First-principles data

1. CaY2CSb (space group P4/mmm, #123): r2SCAN λ_dip (reflectance) 540 nm, minimum reflectance of the dip 29 %
2. AcIr3Ge2 (space group P6/mmm, #191): r2SCAN λ_dip (reflectance) 420 nm, minimum reflectance of the dip 37 %
3. Zr2PtZn16 (space group R3m, #160): r2SCAN λ_dip (reflectance) 510 nm, minimum reflectance of the dip 48 %
4. CoTeSe (space group P3m1, #156): r²SCAN+rVV10 λ_dip (reflectance) 700 nm, minimum reflectance of the dip 47 %
5. Sc4Ni2PtCu (space group R-3m, #166): r2SCAN λ_dip (reflectance) 420 nm, minimum reflectance of the dip 31 %
6. Sc4MgPd5 (space group P4/mmm, #123): r2SCAN λ_dip (reflectance) 420 nm, minimum reflectance of the dip 24 %
7. Ti2SeS3 (space group Pm): r²SCAN+rVV10 λ_dip (reflectance) 440 nm, minimum reflectance of the dip 24 %
8. PtRhS4 (space group C2/m): r²SCAN+rVV10 λ_dip (reflectance) 720 nm, minimum reflectance of the dip 37 %
9. Sr3Nb2O7 (space group I4/mmm, #139): r2SCAN λ_dip (reflectance) 490 nm, minimum reflectance of the dip 2 %
10. La2IrAgAu (space group P4/nmm, #129): r2SCAN λ_dip (reflectance) 520 nm, minimum reflectance of the dip 45 %
11. hP16-WB3: r2SCAN λ_dip (reflectance) 490 nm, minimum reflectance of the dip 40 %
12. Y4PTeS2 (space group P2/m): r2SCAN λ_dip (reflectance) 470 nm, minimum reflectance of the dip 20 %
13. Mg4CuZn2 (space group R-3m, #166): r2SCAN λ_dip (reflectance) 700 nm, minimum reflectance of the dip 65 %
14. LiLaMg11 (space group C2/m, #12): r2SCAN λ_dip (reflectance) 520 nm, minimum reflectance of the dip 70 %
15. Mg3Pd3Al (space group R-3m, #166): r2SCAN λ_dip (reflectance) 430 nm, minimum reflectance of the dip 37 %
16. Y2NiRuZn (space group Imm2, #44): r2SCAN λ_dip (reflectance) 580 nm, minimum reflectance of the dip 49 %
17. CaY2Cu6 (space group P6/mmm, #191): r2SCAN λ_dip (reflectance) 460 nm, minimum reflectance of the dip 47 %
18. BaSrCa2Cu (space group P4/mmm): r2SCAN λ_dip (reflectance) 420 nm, minimum reflectance of the dip 36 %
19. LaGaSi (space group Pmma, #51): r2SCAN λ_dip (reflectance) 480 nm, minimum reflectance of the dip 43 %
20. BaMgAgSn2 (space group I-4m2, #119): r2SCAN λ_dip (reflectance) 420 nm, minimum reflectance of the dip 43 %
21. Ti3C2N (space group Immm, #71): r2SCAN λ_dip (reflectance) 740 nm, minimum reflectance of the dip 33 %
22. ZrIn2Al (space group P4/mmm, #123): r2SCAN λ_dip (reflectance) 670 nm, minimum reflectance of the dip 52 %
23. Y3Sc4Ir4 (space group Immm): r2SCAN λ_dip (reflectance) 480 nm, minimum reflectance of the dip 44 %